Calculated properties

monoclinic InAsTe3 (P2_1/c) | HSE | unit cell volume (20 atoms) 734.6 Å³ | volume per atom 36.73 Å³
Cr3MnB2 (Fdd2) | r²SCAN | unit cell volume (Z = 8) 447.4 Å³ | volume per atom 9.320 Å³
tetragonal InLa2 (I4/mmm) | GGA-PBEsol | unit cell volume (6 atoms) 176.3 Å³
Sc3CoC4 (Immm) | r²SCAN | unit cell volume 176.6 Å³ | number of atoms in the cell 16
Cd2SiO4 (Fddd) | GGA-PBE | unit cell volume (Z = 8) 729.7 Å³
rhombohedral Ti2Ag5 (R-3m) | r²SCAN | unit cell volume (hexagonal axes) 363.9 Å³ | number of formula units Z 3 | volume per atom 17.33 Å³
tetragonal Ni6SiGe (P4/mmm) | GGA-PBEsol | unit cell volume 85.20 Å³ | number of formula units Z 1
Cs2Cd2SbBi (P4mm) | PET-OMAD-S (machine-learned potential) | unit cell volume (6 atoms) 217.9 Å³
Nb8InHgAl2C4 (Imm2) | PET-OMat-S (machine-learned potential) | unit cell volume 494.4 Å³ | number of atoms in the cell 32 | volume per atom 15.45 Å³
orthorhombic thorium digermanide (ThGe2) (Cmmm) | r²SCAN | unit cell volume 282.1 Å³ | number of formula units Z 4
cubic MnRh4Ga3 (Fd-3m) | r²SCAN | unit cell volume 1741 Å³ | number of atoms in the cell 128 | volume per atom 13.60 Å³
hexagonal Sc2Ga2O5 (P6_3/mmc) | HSE | unit cell volume (18 atoms) 217.6 Å³
tetragonal Ba2CaN2 (I4/mmm) | TPSS | unit cell volume (Z = 2) 258.3 Å³
orthorhombic Y4BiAsO4 (Cmmm) | TM | unit cell volume (Z = 2) 378.1 Å³
orthorhombic Ag2HgSnSe2Te2 (Fmm2) | vdW-DF3-opt1 | unit cell volume 975.3 Å³ | number of atoms in the cell 32
Ta3CN2 (Amm2) | GGA-PBE | unit cell volume 132.4 Å³ | number of atoms in the cell 12 | volume per atom 11.03 Å³
MnTiO3 (R3c) | r²SCAN+U | unit cell volume (hexagonal axes) 323.1 Å³ | number of formula units Z 6
orthorhombic SbSe2 (Cmcm) | r²SCAN+rVV10 | unit cell volume 309.0 Å³ | number of atoms in the cell 12
tetragonal titanium digermanide (TiGe2) (I4/mmm) | LDA | unit cell volume 97.82 Å³ | number of atoms in the cell 6 | volume per atom 16.30 Å³
tetragonal Sr2Au2Sb (P4/mbm) | r²SCAN+SOC | unit cell volume 275.3 Å³ | number of formula units Z 2
monoclinic Sr9PN5 (Cm) | PBE0 | unit cell volume (Z = 2) 698.4 Å³
NaCl-type barium sulfide | GGA-PBE | unit cell volume 265.5 Å³ | number of formula units Z 4 | volume per atom 33.18 Å³
GaBAs2 (P-4m2) | GGA-PBEsol | unit cell volume (Z = 1) 71.33 Å³
K2ZnH4 (P21/m) | r²SCAN+rVV10 | unit cell volume 239.3 Å³ | number of atoms in the cell 14 | volume per atom 17.09 Å³